Calculated properties

When hole-type charge carriers in tetragonal Nb₂FePdSn₂ intermetallic (I-42d) is calculated with HSE06 + spin-orbit coupling, the thermopower S with 1e+18 carriers/cm³ at 900 K is 40 uV/K, the thermopower S with 1e+19 carriers/cm³ at 900 K is 484 uV/K, the thermopower S with 1e+20 carriers/cm³ at 900 K is 372 uV/K and the thermopower S with 1e+21 carriers/cm³ at 900 K is 184 uV/K. We ran HSE06 on rhombohedral Ba1 I6 Rb1 Sr1 Tl1 (R3) and found that its maximum zone-centre vibrational frequency of the computational cell is 111.8 cm⁻¹ and its ΔH_mix relative to RbBa₂TlI₆ (R3) and RbSr₂TlI₆ (R3) is 1.045 meV/atom. We ran r²SCAN+rVV10 on a Pm-3m rubidium auride oxide (100)/I-4 zinc gallium selenide (100) stack and found that its work of separation is 1.38 J m-2, its minimum distance across the interface d_min is 1.76 Å and its interfacial dipole is -2.89 eV. We ran r²SCAN + spin-orbit coupling on n-type conduction in larnite (Ca₂SiO₄) and found that its thermopower S with 1e+18 carriers/cm³ at 900 K is -552 uV/K, its thermopower S with 1e+19 carriers/cm³ at 900 K is -355 uV/K, its thermopower S with 1e+20 carriers/cm³ at 900 K is -170 uV/K and its thermopower S with 1e+21 carriers/cm³ at 900 K is -39 uV/K. We ran PBEsol on rhombohedral strontium niobium ruthenium oxide (Sr₈NbRuO₁₂) (R-3) and found that its mean density of states in a window of roughly ±0.4 eV centred on EF is 0.172 states/eV per atom, its spin polarization near the Fermi level is -70.75 % and its highest spin magnetic moment among all atomic sites is 0.737 μB. We ran r2SCAN on orthorhombic Mo₃Cr₃Ga₂ intermetallic (Pmm2) and found that its average net Bader charge per Mo atom is -0.06 e, its average net Bader charge per Cr atom is 0.36 e and its average net Bader charge per Ga atom is -0.46 e. We ran r2SCAN on monoclinic Cu1 Li1 Na3 O6 Te1 (C2) and found that its magnitude of the Cu spin magnetic moment with spin-orbit coupling is 0.67 μB and its total spin magnetization with SOC is 1.00 μB per formula unit. When monoclinic calcium uranium zirconium phosphide (Ca₃UZr₂P₆) (C2/m) is calculated with r2SCAN, the magnitude of the U spin magnetic moment with spin-orbit coupling is 1.51 μB. We ran r²SCAN+U shifted to the HSE06 gap on monoclinic strontium manganese tantalum oxide (Sr₂MnTaO₆) (C2/m) and found that its refractive index along the b axis at 589 nm is 2.22, its refractive index at 589 nm in a direction 41° from the a axis is 2.22 and its n(589 nm) at 21° from c is 2.31. We ran r2SCAN on tetragonal ScCuAg intermetallic (P4/nmm) and found that its average net Bader charge per Sc atom is 1.55 e, its average net Bader charge per Cu atom is -0.79 e and its average net Bader charge per Ag atom is -0.76 e. As measured, Sr2Nb2O7 (layered perovskite, Cmc21) has a band gap of 3.9 eV. We ran GW (G0W0 from HSE06) on monoclinic strontium niobium oxide (Sr₂Nb₂O₇) (C2/m) and found that its calculated minimum direct band gap is 6.861 eV. When monoclinic Cu1 Ge1 O3 (C2/m) is calculated with r²SCAN+U+rVV10, the average net Bader charge per Cu atom is 1.22 e, the average net Bader charge per Ge atom is 2.47 e and the average net Bader charge per O atom is -1.23 e.